Task: estimate the r2SCAN+U+rVV10 result for Rb3K3FeBr8 (rubidium potassium iron bromide) [C2/m, #12].
Answer: unit-cell volume 1140 Å³, number of atoms in the cell 30 and volume per atom 37.99 Å³